1. trigonal In3Ga3As4Bi2 (space group #156): vdW-DF-cx formation energy -0.1 eV/atom
2. triclinic Al2ZnTe2Se2 (space group #1): r²SCAN+rVV10 formation energy -0.7 eV/atom
3. triclinic Pt2VTaSe8 (space group #2): optB88-vdW (remark: doubtful: it includes the strain energy of another functional's geometry) formation energy -0.5 eV/atom
4. trigonal Mo2VS3Se3 (space group #156): optB88-vdW (remark: doubtful: it includes the strain energy of another functional's geometry) formation energy -0.7 eV/atom
5. monoclinic Co3Cr2Mn (space group #12): r²SCAN+rVV10 (remark: doubtful: a missing or small moment may come from starting with too little spin, or none) formation energy 0.3 eV/atom
6. tetragonal NiTa4As (space group #97): r2SCAN meta-GGA formation energy -0.4 eV/atom
7. orthorhombic TiGeSi (space group #44): BEEF-vdW formation energy -0.3 eV/atom
8. monoclinic La4SiGe3 (space group #8): BEEF-vdW (remark: doubtful: it includes the strain energy of another functional's geometry) formation energy -0.8 eV/atom
9. monoclinic Cu7Ca3Si4 (space group #12): r2SCAN meta-GGA formation energy -0.3 eV/atom
10. orthorhombic IrAsSe (space group #29): r2SCAN meta-GGA formation energy -0.6 eV/atom
11. cubic PdRuMn6 (space group #200): DFT (PBEsol) (remark: not the ground state) formation energy 0.2 eV/atom
12. orthorhombic AlZnLa2 (space group #25): r2SCAN meta-GGA formation energy -0.4 eV/atom
13. orthorhombic Ga2YbGe3 (space group #36): r2SCAN meta-GGA formation energy -0.4 eV/atom
14. monoclinic Al2Co2La2C (space group #12): r2SCAN meta-GGA formation energy -0.3 eV/atom
15. monoclinic copper diphosphide (space group #14): r²SCAN+rVV10 formation energy -0.2 eV/atom [measured: formation enthalpy -29 kcal/mol, or -0.419 eV/atom (298 K)]
16. hexagonal BeLiP (space group #187): r2SCAN meta-GGA formation energy 0.2 eV/atom